Computed values

PET-OMAD-S (machine-learned potential) gives CsAlBr4 in Pnma a volume of the conventional unit cell (24 atoms) of 896.0 Å³ and a volume per atom of 37.33 Å³.

vdW-DF3-opt2 predicts that Cu2ZnGeSe4 in I-4 has a unit cell volume of 353.3 Å³, a number of atoms in the cell of 16 and a volume per atom of 22.08 Å³.

BLYP predicts that Sr8CoIrAu2 in I4/mmm has a cell volume V of 850.0 Å³ and a number of atoms in the cell of 24.

SevenNet-0 (machine-learned potential) predicts that HfMo2PtS8 in C2/m has a unit-cell volume of 470.2 Å³ and a number of atoms in the cell of 24.

DFT (r2SCAN) predicts that Zn3Ti2O7 in Cmc21 has a conventional cell volume of 488.6 Å³, a number of formula units Z of 4 and a volume per atom of 10.18 Å³.

r²SCAN+U gives Co2Mn3F10 in C2/m a cell volume V (Z = 2) of 373.2 Å³ and a volume per atom of 12.44 Å³.

DFT (r2SCAN) predicts that AlSiCN in P3m1 has a cell volume V of 41.40 Å³ and a number of formula units Z of 1.

DFT (r2SCAN) gives Al2BP2O8(PO4) in I-4, #82 a unit cell volume (Z = 2) of 471.6 Å³.

r²SCAN+rVV10 gives TaReO6 in C2, #5 a volume of the unit cell of 211.5 Å³ and a number of formula units Z of 2.

CHGNet 0.3.0 (machine-learned potential) gives Ba2NiVO6 in P4/mmm, #123 a unit cell volume (10 atoms) of 130.3 Å³.

DFT-PBE predicts that CdHgZn2Se4 in P3m1, #156 has a volume of the conventional unit cell of 214.9 Å³ and a number of formula units Z of 1.

rSCAN predicts that Pt2CuZn in Cmmm, #65 has a unit cell volume (Z = 2) of 110.5 Å³ and a volume per atom of 13.81 Å³.

DFT (r2SCAN) gives Ga7Al3 in P-1, #2 a unit-cell volume of 177.4 Å³ and a number of formula units Z of 1.

DFT (r2SCAN) gives Lu3Ni2O6 in I4/mmm a cell volume of 249.7 Å³ and a number of formula units Z of 2.

DFT-PBE predicts that Ir3ZnN in Pm-3m, #221 has a cell volume V (5 atoms) of 67.87 Å³.

DFT-PBEsol predicts that Sc2InY2N5 in I4mm, #107 has a unit-cell volume (Z = 2) of 256.0 Å³.

r²SCAN+D3(BJ)-ATM gives V2CSb in P63/mmc, #194 a unit cell volume (8 atoms) of 107.0 Å³.

MACE-MPA-0 (machine-learned potential) predicts that Zn2SnGeO6 in R3 has a volume of the conventional unit cell (hexagonal axes) of 324.4 Å³ and a number of formula units Z of 3.

r²SCAN+rVV10 gives LiI in P63mc, #186 a unit cell volume (4 atoms) of 128.4 Å³.

DFT (r2SCAN) predicts that ZnMnGa4S8 in C2 has a conventional cell volume (28 atoms) of 598.9 Å³.

DFT (r2SCAN) gives Sn2SeS3 in C2, #5 a unit cell volume (12 atoms) of 358.7 Å³.

DFT-PBEsol gives Ta in Im-3m a conventional cell volume of 35.36 Å³ and a number of atoms in the cell of 2.

vdW-DF3-opt2 predicts that WNb3C2N2 in P3m1, #156 has a unit cell volume of 87.14 Å³ and a number of atoms in the cell of 8.

DFT (r2SCAN) predicts that Ti2CoIr in Fm-3m has a unit-cell volume (Z = 4) of 227.8 Å³.